First-principles data

## Re7CoN2 [C2/m]
r²SCAN results
cell volume V: 498.8 Å³
number of atoms in the cell: 40

## La2CoCuO6 [R-3]
r²SCAN results
unit cell volume (hexagonal axes): 343.7 Å³
number of atoms in the cell: 30
volume per atom: 11.46 Å³